First-principles data

Compound  Symmetry  Case  Functional  Remark  Result
Au3CuSc4  Im-3m  -  PBEsol  -  N(E) within ~0.4 eV of EF 0.813 states/eV per atom; max. Γ phonon freq. (computed cell) 233.7 1/cm
rocksalt barium selenide  Fm-3m  +2.4% (001) biaxial strain, out-of-plane dimension fixed  MACE-MPA-0 (machine-learned potential)  -  min. optical phonon freq. at Γ (imag. as negative) 84.48 1/cm
Sn8Cu5Mg5Sc3  R3m  -  r2SCAN, from the optical spectrum  -  Drude plasma frequency 3.05 eV
Zn2Mn2LiP3  Cm  -  HSE06  -  theoretical minimum direct energy gap 1.69 eV
A15 GaNb3  Pm-3n  -  revPBE  -  N(E) within ~0.2 eV of EF 1.533 states/eV per atom
silver tetrathiophosphate  C2  -  r2SCAN+rVV10  -  ρ 4.82 g/cc; cohesive energy per atom 3.41 eV/atom
Al3FeO6  Pc  -  r2SCAN+U  -  V/N 8.9 A^3/atom
V3SiN  Cmcm  (1 3 0)-oriented surface  PET-MAD, on structures that it relaxed and DFT didn't  on (130), with the saddle 0.17 eV below the gas  dissociative adsorption barrier of gas-phase N2 (MLIP, on MLIP-relaxed structures) 0.00 eV